Computed values

MoMn3As3 (C2/m) by r2SCAN+rVV10 -> unit cell volume 453.9 Å³, number of atoms in the cell 28
Sr6AgPt (P3) by PET-OMat-S (machine-learned potential) -> unit cell volume 1083 Å³, number of atoms in the cell 24, volume per atom 45.13 Å³
PbVO3 (P4mm) by PET-OMat-S (machine-learned potential) -> unit cell volume 72.74 Å³, number of formula units Z 1
MnTi6SnO16 (Cmm2) by r2SCAN+U -> unit cell volume (Z = 2) 504.5 Å³
NiPa2Si3 (Pmm2) by r²SCAN -> unit cell volume 108.5 Å³, number of formula units Z 1, volume per atom 18.08 Å³
F5Rb2Sb (Cmcm) by HSE06 -> unit cell volume (Z = 4) 643.2 Å³
CaO8SZr2 (Cmmm) by PBEsol -> unit cell volume (24 atoms) 272.4 Å³
CoGe (Pm-3m) by WC -> unit cell volume 24.21 Å³, number of formula units Z 1